Computed values

crystal & symmetry & method & result \\
\hline
ThCu2P2 & P-3m1 & DFT-PBE & computed bandgap energy 0.11 eV \\
cubic NbRu$_2$Ta & Fm-3m & DFT-PBEsol & lowest ω$_{opt}$(Γ) (< 0 if imaginary) 95.92 cm^-1 \\
In3AlP4 & P-4m2 & DFT-r2SCAN & volume 24.3 Å3/atom \\
K2CaSiTe4 & I-42m & DFT-r2SCAN & r2SCAN electronic dielectric constant 5.55 \\